Simulation summary

Calculations on SrSi on AlN(10-10) with DFT (r2SCAN) yield an interface energy of 1.44 J/m2. Calculations on ScSi on Si(001), with segregated O with DFT (r2SCAN) yield an interface energy of 0.06 J/m2. With DFT (r2SCAN), we obtain for ZnO(000-1) covered by VSb2 an interface energy of 0.44 J/m2. With DFT (r2SCAN), we obtain for ZrAg on diamond(001) an interface energy of 2.11 J/m2. Calculations on AlN(000-1) covered by Pb with DFT (r2SCAN) yield an interface energy of 2.00 J/m2. With DFT (r2SCAN), we obtain for ZnSe(110) covered by Zr5Si3 an interface energy of 0.21 J/m2. Calculations on 6H-SiC(0001) covered by InBi with DFT (r2SCAN) yield an interface energy of 1.81 J/m2. With DFT (r2SCAN), we obtain for AlSb(001) covered by Ca an interface energy of -2.48 J/m2. With DFT (r2SCAN), we obtain for AlAs(001) covered by Co2Si an interface energy of 1.57 J/m2. Calculations on GaN(0001) covered by Pt3Si with DFT (r2SCAN) yield an interface energy of 1.17 J/m2. Calculations on TiPt3 on ZnO(000-1) with DFT (r2SCAN) yield an interface energy of 0.17 J/m2. With DFT (r2SCAN), we obtain for V2Ga5 on GaN(0001) an interface energy of 1.38 J/m2.